| Formula | Symmetry | Theory | Result |
|---|---|---|---|
| AgCuVO4 | Pnma | r²SCAN | pressure derivative of the band gap 4.4 meV/GPa; calculated band gap volume deformation potential -0.42 eV; calculated dE_g^dir/d ln V -0.40 eV; volume dependence of the magnetic moment, ∂ln m/∂ln V 0.06; bulk modulus of elasticity 96.9 GPa |
| β-osmium tetraphosphide | - | r²SCAN | pressure derivative of the band gap 4.6 meV/GPa; calculated band gap volume deformation potential -0.79 eV; bulk modulus of elasticity 173 GPa |